First-principles data

Calculations on orthorhombic LiVWO<sub>6</sub> [Ama2] with DFT (PBE) yield a cell volume V of 1331 Å³ and a number of formula units Z of 4.

Calculations on Rb5Mn3O6 [I-42d] with PBE+U yield a volume of the conventional unit cell (Z = 4) of 1198 Å³.

Calculations on triclinic Li<sub>2</sub>Sc<sub>2</sub>TiRu<sub>3</sub>O<sub>12</sub> [P1] with DFT (PBEsol) (remark: doubtful) yield a volume of the conventional unit cell (20 atoms) of 199.5 Å³.

Calculations on BiGa2Se4 [P4/nnc] with r2SCAN+rVV10 yield a unit-cell volume of 754.0 Å³ and a number of atoms in the cell of 28.

Calculations on rhombohedral HgIn<sub>4</sub>Bi<sub>4</sub>Se [R3m] with GAM yield a unit cell volume (hexagonal axes) of 1259 Å³ and a number of atoms in the cell of 30.

With rev-vdW-DF2, we obtain for monoclinic NbPt<sub>2</sub>Se<sub>3</sub>Te<sub>3</sub> [Cm] a unit cell volume (Z = 2) of 443.0 Å³.

Calculations on h-DyMnO<sub>3</sub> with r2SCAN+U yield a conventional cell volume (Z = 6) of 372.6 Å³.

With MS2, we obtain for α-Al2O3 [R-3c] a unit-cell volume (hexagonal axes, Z = 6) of 254.1 Å³.

With OFR2, we obtain for orthorhombic La<sub>2</sub>Au<sub>3</sub>Ga [Pmm2] a volume of the unit cell of 138.8 Å³ and a number of formula units Z of 1.

Calculations on tetragonal Hf<sub>2</sub>NbAg [P4/mmm] with r2SCAN-L yield a unit cell volume of 79.64 Å³, a number of formula units Z of 1 and a volume per atom of 19.91 Å³.

With r2SCAN+rVV10, we obtain for trigonal MnRh<sub>3</sub>Sb<sub>4</sub> [P-31m] a volume of the conventional unit cell (24 atoms) of 466.3 Å³ and a volume per atom of 19.43 Å³.

Calculations on cubic NaH [F-43m] with DFT (r2SCAN) yield a unit cell volume of 140.1 Å³, a number of formula units Z of 4 and a volume per atom of 17.51 Å³.

Calculations on Ta4Nb3 [R-3m] with DFT (r2SCAN) yield a volume of the unit cell (hexagonal axes) of 378.4 Å³ and a number of atoms in the cell of 21.

With DFT (r2SCAN), we obtain for tetragonal Ca<sub>2</sub>ZnAs<sub>2</sub> [I4/mmm] a unit cell volume of 281.5 Å³, a number of atoms in the cell of 10 and a volume per atom of 28.15 Å³.

Calculations on WNi2Co [Ama2] with DFT (r2SCAN) (remark: doubtful: the cells may be in different spin or electronic states, so their differences needn't come from the stated change) yield a unit-cell volume (16 atoms) of 183.4 Å³.

Calculations on rhombohedral CaGeSe<sub>2</sub> [R-3m] with rev-vdW-DF2 yield a unit-cell volume (hexagonal axes) of 299.3 Å³ and a number of atoms in the cell of 12.